Calculated properties

## Sr2LuPO6 (Fm-3m, #225)
r2SCAN results
volume of the unit cell (40 atoms): 469.6 Å³
volume per atom: 11.74 Å³

## MgS (R3m, #160)
LDA results
volume of the unit cell (hexagonal axes): 1073 Å³
number of atoms in the cell: 48

## VMnRu2 (Fm-3m, #225)
r2SCAN results
volume of the unit cell: 214.7 Å³
number of atoms in the cell: 16

## Mg2Cd2S3Se (P3m1, #156)
PET-OMat-S (machine-learned potential) results
volume of the unit cell (8 atoms): 203.9 Å³